DFT results

According to HSE06, Ti3N2S3 [Cmcm] has a calculated band gap of 2.0 eV. At the r²SCANh level, pyrochlore neodymium tin oxide (remark: 4f levels left out) shows a calculated band gap of 4.5 eV. Experimentally, it has a band gap of 3.5 eV (pyrochlore). At the r²SCAN level, Ta5Cr [C2/m] shows a calculated band gap of 0.0 eV. According to HSE06, CsLu5Se8 [C2/m] has a calculated band gap of 2.4 eV. According to r²SCAN, CdZr2Au3 [P4/mmm] has a calculated band gap of 0.0 eV. According to HSE06, SnPbO2 [Pm] (1 + 1 superlattice) has a calculated band gap of 2.3 eV. According to r²SCANh, AgAlTeS [Cc] has a calculated band gap of 2.5 eV. At the r²SCAN level, MgCd2Zn4Te7 [R3m] (at 2 GPa) shows a calculated band gap of 1.5 eV. According to r²SCAN, HfCo8Zn3 [P3m1] has a calculated band gap of 0.0 eV. At the HSE06 level, GeInF5 [C2/c] (on the lattice of GeBiF5) shows a calculated band gap of 4.4 eV. At the HSE06 level, hafnium lead carbide MAX phase shows a calculated band gap of 0.0 eV. At the SCAN level, CaMg2Ag2 [I4/mmm] shows a calculated band gap of 0.0 eV. At the AM05 level, MgCdSeTe [R3m] (+2% biaxial strain in the (10-10) plane) shows a calculated band gap of 0.8 eV. At the HSE06 level, Cs4TlBi3 [Pmm2] shows a calculated band gap of 0.0 eV. At the HSE06 level, C16H16N2 [Cc] shows a calculated band gap of 3.8 eV. According to HSE06, CuSc5Se4 [I4/m] has a calculated band gap of 0.0 eV. At the HSE06 level, YB2C [Pmma] (on the lattice of UB2C) shows a calculated band gap of 0.0 eV. According to HSE06, Eu2ScSbO6 [Fm-3m] has a calculated band gap of 3.0 eV. At the HSE06 level, Fr5H3Br2 [C2/m] shows a calculated band gap of 3.4 eV. According to HSE06, ZrCrAl [Amm2] has a calculated band gap of 0.0 eV. At the HSE06 level, LiPuVF6 [P-31c] shows a calculated band gap of 2.7 eV. According to r²SCAN, PdAl6 [P4/mmm] has a calculated band gap of 0.0 eV. At the HSE06 level, SrCaSi [Pnma] shows a calculated band gap of 0.8 eV. According to HSE06, Co4Ga3Ge [P4/mmm] (at 10 GPa) has a calculated band gap of 0.0 eV.